Simulation summary

[r2SCAN] Zr2TiPd (P4/mmm): V_zz(Zr) = 0.80 ×10²¹ V/m², (V_xx − V_yy)/V_zz at the Zr site = 0.00, modulus of the zirconium nuclear quadrupole coupling e²Qq/h = 3.40 MHz, highest Zr NQR frequency = 1.02 MHz, V_zz(Ti) = 4.68 ×10²¹ V/m², (V_xx − V_yy)/V_zz at the Ti site = 0.00
[SevenNet-0 (machine-learned potential)] Ti2Nb6C4AsP3 (Cm): bulk modulus K = 190 GPa
[HSE06] O0.6Y0.4 glass, C_i, mean of the individual site values (remark: this method missed its lab check; a learned potential made the glass): vertical charge transition level above the VBM, charge +3 to +4 = 1.00 eV, +3 → +4 charge transition level below the conduction band bottom, atoms fixed in the relaxed structure of charge state +3 = 4.16 eV, vertical charge transition level above the VBM, charge +3 to +2 = 3.92 eV, +3 → +2 charge transition level below the conduction band bottom, atoms fixed in the relaxed structure of charge state +3 = 1.24 eV, vertical charge transition level above the VBM, charge +2 to +1 = 4.99 eV, +2 → +1 charge transition level below the conduction band bottom, atoms fixed in the relaxed structure of charge state +2 = 0.13 eV
[r2SCAN] Ca2MgAl3 (R-3m): elastic shear modulus = 40.1 GPa, Young's modulus = 95.4 GPa, Poisson's ratio σ = 0.19, ρ_calc = 2.27 g/cm³, bulk modulus under hydrostatic loading = 51.4 GPa, universal anisotropic index = 0.05
[r2SCAN] Ti3Ag (P4/nmm) (remark: metallic, and in good metals electrons carry most of the heat): bulk-to-shear modulus ratio = 2.83, longitudinal wave velocity = 5.21 km/s, shear wave velocity = 2.55 km/s, Debye-averaged speed of sound = 2.87 km/s, Θ_D = 330 K, lower limit of lattice thermal conductivity = 0.86 W m⁻¹ K⁻¹
[r2SCAN] Cr4Rh3Ir2 (C2/m), 193Ir Mössbauer effect: iridium isomer shift referenced to metallic iridium = 1.24 mm/s
[r2SCAN] trirutile-type Li2GeF6: nearest-neighbour Ge–F distance = 1.80 Å, nearest-neighbour Li–F distance = 2.00 Å
[r2SCAN] InGa5As3Sb3 (P3m1), under biaxial strain of +2.4% in the (0001) plane: elastic strain energy = 11.82 meV/atom, mean in-plane normal stress in the tension-positive convention = 2.827 GPa
[HSE06+SOC] Si/Si0.84375Ge0.0625Sn0.09375 heterostructure (substrate: Si(001)): conduction band offset (second layer relative to the first layer) = -0.022 eV, valence band offset (first layer relative to the second layer) = -0.456 eV, computed energy gap of the first layer = 1.123 eV, computed energy gap of the second layer = 0.645 eV
[PBEsol] BaAg2SbSi (I4mm), same cell size and shape as BaAg2GeSi: electronic density of states near the Fermi level (within about 0.2 eV) = 0.286 states/eV per atom
[r2SCAN+rVV10] La5ScSe6 (C2/m): bare intraband plasma frequency ħω_p = 4.55 eV, lowest of the three principal unscreened plasma energies = 4.42 eV, lowest plasmon energy = 11.45 eV, localized surface plasmon resonance quality factor −ε_1/ε_2 at 633 nm = 0.61, total solar absorptance of an opaque surface = 44 %, visible light transmission (VLT) through a 10 nm film = 73 %
[r2SCAN] PbAc3Ga5O14 (P321) (remark: without LO-TO splitting): highest-frequency Γ mode without LO–TO splitting = 747 cm-1
[HSE06] Rb2BaPb2Te4 (C2/m): computed direct band gap = 1.302 eV
[r2SCAN] Sc5As4Te (Immm): specific surface energy of the easiest face in its most favourable termination = 0.59 J m⁻², electron work function for the energetically most favorable surface orientation and termination = 3.79 eV
[r2SCAN+U] DyNiPtO4 (P-1): E_form = -2.00 eV per atom
[r2SCAN] La3FeO7 (Cmcm): energy above the convex hull = 16 meV/atom, crystal binding energy relative to isolated atoms = 6.27 eV per atom, ρ_calc = 6.34 g/cm³